[DFT-r2SCAN] orthorhombic HfB (hafnium monoboride) [Cmcm, #63]: cell volume V (8 atoms) = 103.2 Å³
[DFT-HSE06] monoclinic BaSiSe3 [C2/m, #12]: cell volume V (20 atoms) = 588.9 Å³, volume per atom = 29.45 Å³
[DFT-PBEsol] monoclinic Pt4Ni4Ge3V5 [Pm, #6]: cell volume V = 210.2 Å³, number of formula units Z = 1
[DFT-HSE06] monoclinic ordered ScSi1.5Ge1.5 [C2/m, #12]: cell volume V (32 atoms) = 557.5 Å³
[DFT-r2SCAN] tetragonal LaCoCuSi2 [I-4m2, #119]: cell volume V = 167.9 Å³, number of atoms in the cell = 10
[DFT (LDA)] tetragonal CaRh2GaSi [I4mm, #107]: cell volume V (Z = 2) = 166.5 Å³, volume per atom = 16.65 Å³
[DFT-r2SCAN] monoclinic CoFeS4 [P21/c, #14]: cell volume V (Z = 2) = 163.4 Å³
[DFT-r2SCAN] NbNiCuZn [F-43m]: cell volume V (Z = 4) = 211.5 Å³
[DFT-PBEsol] fluorite-type LaH2 [Fm-3m]: cell volume V (12 atoms) = 175.2 Å³
[DFT-r2SCAN] Sc3Ti2TaN6 [C2/m]: cell volume V (Z = 2) = 251.8 Å³
[DFT-HSE06] tetragonal CaZn3Ge [P4mm, #99]: cell volume V = 96.23 Å³, number of formula units Z = 1
[DFT-r2SCAN] tetragonal TmTl3 [P4/mmm, #123]: cell volume V = 223.8 Å³, number of atoms in the cell = 8
[vdW-DF3-opt1] monoclinic ZrTiC [C2/m, #12]: cell volume V (Z = 4) = 178.3 Å³
[DFT-r2SCAN] tetragonal MgZr2N3 [I4/mmm, #139]: cell volume V (12 atoms) = 139.0 Å³
[DFT-HSE06] tetragonal ZnAg3Zr4Bi4 [I4mm, #107]: cell volume V = 580.4 Å³, number of atoms in the cell = 24
[PET-OMat-S (machine-learned potential)] monoclinic CdHg2Zn5Se8 [Pm, #6]: cell volume V (16 atoms) = 417.0 Å³
[DFT (LDA)] tetragonal Ba2TlSbO6 [I4/m, #87]: cell volume V = 294.4 Å³, number of formula units Z = 2
[DFT-r2SCAN] trigonal Hg3W8S16 [P-3m1, #164]: cell volume V (27 atoms) = 572.9 Å³
[DFT-PBEsol] rhombohedral GeSc2Se2Te2 [R-3m, #166]: cell volume V (hexagonal axes, 21 atoms) = 580.2 Å³, volume per atom = 27.63 Å³
[PET-MAD-S 1.6 (machine-learned potential)] tetragonal V5Cr4 [I4/mmm, #139]: cell volume V (18 atoms) = 224.4 Å³
[DFT-r2SCAN] orthorhombic Sr2IrPtSn4 [Amm2, #38]: cell volume V = 396.7 Å³, number of formula units Z = 2, volume per atom = 24.80 Å³
[r²SCAN+U] monoclinic CuNiCoO4 [C2/m, #12]: cell volume V = 267.7 Å³, number of atoms in the cell = 28
[DFT-r2SCAN] tetragonal Pt5AgAs [P4/mmm, #123]: cell volume V = 113.2 Å³, number of atoms in the cell = 7
[DFT-r2SCAN] monoclinic Au2Ag8InSb [C2/m, #12]: cell volume V (24 atoms) = 439.7 Å³, volume per atom = 18.32 Å³